CdSrBaCl6 in Imm2; r2SCAN; unit cell volume (18 atoms): 506.8 Å³
Sr3IrAu in C2/m; r2SCAN; unit cell volume: 667.4 Å³; number of atoms in the cell: 20
CrMo2Zr2C5 in R3m; SevenNet-l3i5 (machine-learned potential); unit cell volume (hexagonal axes, Z = 3): 331.4 Å³
Ge3Si7 in Cm; PET-OMat-S (machine-learned potential); unit cell volume: 425.7 Å³; number of formula units Z: 2